Computed values

Task: estimate the HSE06+SOC result for negative charge carriers (e⁻) in orthorhombic inverse perovskite Sr₃SiO.
Answer: thermopower at 300 K for a doping level of 1e+18 cm⁻³ -352 μV/K, thermopower at 300 K for a doping level of 1e+19 cm⁻³ -182 μV/K and thermopower at 300 K for a doping level of 1e+20 cm⁻³ -70 μV/K

Q: What does r²SCAN+rVV10 give for MgSe (space group #87) (remark: elastically unstable)?
A: The C11 is 53.4 GPa, the C12 is 37.2 GPa, the C13 is 24.6 GPa, the C33 is 51.4 GPa, the C44 is 10.3 GPa and the C66 is -1.0 GPa.

Task: estimate the r²SCAN+rVV10 result for C₁₀H₁₈FNO₃ (space group #4).
Answer: formation energy relative to the convex hull 154 meV per atom, E_coh per atom 4.43 eV per atom and ρ 1.35 g/cm³

Task: estimate the r2SCAN result for KAgCO3 (space group Ibca) (at 300 K).
Answer: lattice thermal conductivity along [010] 1.5 W/m-K and LTC along the c-axis 1.5 W/m-K

Task: estimate the HSE06 result for CuFeBr₂Cl₂ (space group #1).
Answer: largest sphere-integrated Fe moment magnitude 3.88 Bohr magnetons, largest sphere-integrated Br moment magnitude 0.13 Bohr magnetons and largest sphere-integrated Cl moment magnitude 0.12 Bohr magnetons

Q: What does HSE06 give for GaVO₄ (space group #63) (-0.75% uniaxial strain along [100])?
A: The calculated band gap is 4.87 eV.

Task: estimate the r2SCAN result for SrPdSn₃ (space group #107).
Answer: electrical resistivity at 300 K 24.0 uOhm cm

Task: estimate the HSE06 result for EuFeOSe (space group Cmc21).
Answer: calculated smallest direct band-gap energy Eg,dir 1.78 eV

Q: What does r²SCAN+rVV10 give for SrO₂(001)/MgCN₂(011̄2)?
A: The separation work is 0.40 J/m^2, the shortest nearest-neighbour distance across the interface is 2.56 angstrom and the potential step due to the interface dipole is -0.15 eV.

Q: What does r²SCAN and r²SCAN+rVV10 give for Ga2Te3 (space group Cc) (remark: signs depend on the cell's orientation)?
A: The electronic part of the linear electro-optic coefficient r33 is -10.7 pm/V, the electronic part of the linear electro-optic coefficient r21 is -5.24 pm/V, the electronic part of the linear electro-optic coefficient r62 is -5.10 pm/V, the electronic part of the linear electro-optic coefficient r23 is 3.73 pm/V, the electronic part of the linear electro-optic coefficient r42 is 3.32 pm/V and the electronic part of the linear electro-optic coefficient r11 is 4.11 pm/V.

Task: estimate the r2SCAN result for NaInGe₂O₆ pyroxene (at 300 K).
Answer: lattice contribution to the thermal conductivity 3.4 W/m-K, κ_lat without phonon-isotope scattering 3.4 W/m-K, κL at 100 nm grain size 2.6 W/m-K, phonon thermal diffusivity Dph 1.4 mm²/s, volumetric specific heat at constant volume 2.48 MJ/(m³ K) and heat-capacity-weighted anharmonic linewidth-to-frequency ratio in percent 3.2

Task: estimate the SevenNet-0+D3(BJ) (machine-learned potential) result for a neutral Hg-site vacancy (site 3 of 3) in Hg₃ZnSe₂Te₂ (space group #160) (32-atom cell, from the pure elements).
Answer: formation enthalpy 0.39 eV